{"compound": "AgGaAl", "space_group": "C2/m", "method": "DFT-r2SCAN", "field gradient Vzz (Ag) [×10²¹ V/m²]": 1.08, "field gradient's asymmetry (Ag)": 0.36, "field gradient Vzz (Ga) [×10²¹ V/m²]": -6.88, "field gradient's asymmetry (Ga)": 0.19, "quadrupole coupling size (Ga) [MHz]": 28.4, "highest NQR line (Ga) [MHz]": 14.3}
{"compound": "La8IrGe2", "space_group": "C2/m", "method": "DFT-r2SCAN", "field gradient Vzz (Ge) [×10²¹ V/m²]": -4.43, "field gradient's asymmetry (Ge)": 0.40, "quadrupole coupling size (Ge) [MHz]": 21.0, "highest NQR line (Ge) [MHz]": 3.45}
{"compound": "MnRuAs2", "space_group": "Pmn21", "method": "DFT-r2SCAN", "field gradient Vzz (Mn) [×10²¹ V/m²]": -3.01, "field gradient's asymmetry (Mn)": 0.68, "quadrupole coupling size (Mn) [MHz]": 24.0, "highest NQR line (Mn) [MHz]": 6.70, "field gradient Vzz (Ru) [×10²¹ V/m²]": 1.88, "field gradient's asymmetry (Ru)": 0.61}
{"compound": "Na4AgF5", "space_group": "Immm", "method": "DFT-r2SCAN", "field gradient Vzz (Ag) [×10²¹ V/m²]": 4.01, "field gradient's asymmetry (Ag)": 0.57}
{"compound": "VMoO5", "space_group": "Cm", "method": "r2SCAN+U+rVV10", "field gradient Vzz (V) [×10²¹ V/m²]": -4.05, "field gradient's asymmetry (V)": 0.24, "quadrupole coupling size (V) [MHz]": 5.09, "highest NQR line (V) [MHz]": 1.08, "field gradient Vzz (Mo) [×10²¹ V/m²]": 15.4, "field gradient's asymmetry (Mo)": 0.35}
{"compound": "Pd2IrTe2", "space_group": "Ibam, #72", "method": "DFT-r2SCAN", "field gradient Vzz (Pd) [×10²¹ V/m²]": -3.33, "quadrupole coupling size (Pd) [MHz]": 53.1, "highest NQR line (Pd) [MHz]": 15.3, "field gradient Vzz (Te) [×10²¹ V/m²]": -11.5, "field gradient's asymmetry (Te)": 0.67}
{"compound": "Ba4Te3F2", "space_group": "C2/m, #12", "method": "r2SCAN+rVV10", "field gradient Vzz (F) [×10²¹ V/m²]": -0.68, "field gradient's asymmetry (F)": 0.39}
{"compound": "MgZn2F6", "space_group": "P42/mnm, #136", "method": "DFT-r2SCAN", "field gradient Vzz (Mg) [×10²¹ V/m²]": 0.65, "field gradient's asymmetry (Mg)": 0.26, "quadrupole coupling size (Mg) [MHz]": 3.13, "highest NQR line (Mg) [MHz]": 0.926, "field gradient Vzz (Zn) [×10²¹ V/m²]": 2.15, "field gradient's asymmetry (Zn)": 0.00}
{"compound": "CaY5As6", "space_group": "C2/m, #12", "method": "r2SCAN+rVV10", "field gradient Vzz (Ca) [×10²¹ V/m²]": -0.03}
{"compound": "BaAgBi3", "space_group": "Pmn21, #31", "method": "r2SCAN+rVV10", "field gradient Vzz (Ba) [×10²¹ V/m²]": 5.46, "field gradient's asymmetry (Ba)": 0.72, "quadrupole coupling size (Ba) [MHz]": 31.2, "highest NQR line (Ba) [MHz]": 16.9, "field gradient Vzz (Ag) [×10²¹ V/m²]": 3.33, "field gradient's asymmetry (Ag)": 0.71}
{"compound": "Ca6Ag5Ge", "space_group": "Cmmm, #65", "method": "DFT-r2SCAN", "field gradient Vzz (Ge) [×10²¹ V/m²]": -3.12, "field gradient's asymmetry (Ge)": 0.31, "quadrupole coupling size (Ge) [MHz]": 14.8, "highest NQR line (Ge) [MHz]": 2.45}
{"compound": "TaRh6Be5", "space_group": "Immm, #71", "method": "DFT-r2SCAN", "field gradient Vzz (Ta) [×10²¹ V/m²]": -1.27, "field gradient's asymmetry (Ta)": 0.92, "quadrupole coupling size (Ta) [MHz]": 97.0, "highest NQR line (Ta) [MHz]": 18.9}
{"compound": "Hf4FeBi2", "space_group": "I4/mcm, #140", "method": "DFT-r2SCAN", "field gradient Vzz (Bi) [×10²¹ V/m²]": 16.4, "field gradient's asymmetry (Bi)": 0.30, "quadrupole coupling size (Bi) [MHz]": 168, "highest NQR line (Bi) [MHz]": 27.8}
{"compound": "AuAlTe2", "space_group": "Cc, #9", "method": "r2SCAN+rVV10", "field gradient Vzz (Al) [×10²¹ V/m²]": 1.41, "field gradient's asymmetry (Al)": 0.49, "quadrupole coupling size (Al) [MHz]": 5.01, "highest NQR line (Al) [MHz]": 1.44}
{"compound": "CrO(AsO4)", "space_group": "P21/c, #14", "method": "r2SCAN+U+rVV10", "field gradient Vzz (Cr) [×10²¹ V/m²]": 7.43, "field gradient's asymmetry (Cr)": 0.18, "quadrupole coupling size (Cr) [MHz]": 27.0, "highest NQR line (Cr) [MHz]": 13.5, "field gradient Vzz (As) [×10²¹ V/m²]": -4.19, "field gradient's asymmetry (As)": 0.54}
{"compound": "CaLa3Ir", "space_group": "P21, #4", "method": "DFT-r2SCAN", "field gradient Vzz (Ca) [×10²¹ V/m²]": -2.07, "quadrupole coupling size (Ca) [MHz]": 2.04, "highest NQR line (Ca) [MHz]": 0.436}